A cerium dopant on a hafnium site (Ce_Hf) in a-HfO₂ (mean of the individual site values) was studied in DFT-r2SCAN (remark: the same calculation in HSE06 failed its lab check; a learned potential made the glass), where its (1+/0) charge transition level above the VBM equals 0.22 eV and its (0/1-) charge transition level above the VBM equals 2.83 eV.

Within DFT-r2SCAN, Zr₂Pd₄ZnAl in P3̄m1, trigonal is found to have a D(E_F) of 0.61 per eV per atom.

Within r2SCAN shifted to the HSE06 gap, Ag₂Nb₄O₁₁ in Cc, monoclinic is found to have a long-wavelength index of refraction of 2.34, a high-frequency dielectric constant ε_∞ of 5.47, a real refractive index (589 nm) of 2.43, a birefringence in the long-wavelength limit of 0.114, a Δn at 589 nm of 0.145 and an Abbe coefficient of 19.

Within DFT-r2SCAN, Ca₃Ag₂Au in Cmmm, orthorhombic is found to have a mean atomic volume of 24 A^3/atom.

Within DFT-HSE06, Na₄GaCl₅ in C2/m, monoclinic (-2% (001) biaxial strain) is found to have a lattice constant a of 13.25 Å, a b-axis lattice constant of 3.960 Å, a c-axis lattice parameter of 10.14 Å, a D_calc of 2.428 g/cm^3, a mean nearest-neighbor separation of 2.806 Å and a smallest first-neighbour distance of chlorine of 2.766 Å.

SrCa₄P₈ in C2/m, monoclinic (300 K) was studied in DFT-r2SCAN, where its lattice component of thermal conductivity (κ_l) equals 4.3 W m-1 K-1, its lattice thermal conductivity κ_pure of isotopically pure material equals 4.3 W m-1 K-1, its κ_L at 100 nm grain size equals 2.9 W m-1 K-1, its lattice thermal diffusivity (D_lat) equals 2.7 mm²/s, its C_V/V equals 1.60 MJ/(m³ K) and its heat-capacity-weighted mean anharmonic linewidth relative to frequency (%) equals 0.99.

A random alloy of ZnTaSbO6 in P42/mnm was studied in DFT-r2SCAN, where its formation energy equals -2.2 eV per atom.

An oxygen vacancy defect (v_O) in CaCu₂O₄ in I4₁/a, tetragonal was studied in r2SCAN with HSE06 band edges (remark: further charges may be stable), where its (2+/1+) charge transition level above the VBM equals 0.72 eV, its (2+/1+) charge transition level below the CBM equals 1.55 eV, its (1+/0) charge transition level above the VBM equals 1.76 eV and its (1+/0) charge transition level below the CBM equals 0.51 eV.